Y2VIr3 (R-3m, no. 166) | PET-OMat-S (machine-learned potential) | cell volume V (hexagonal axes, 18 atoms): 323.4 Å³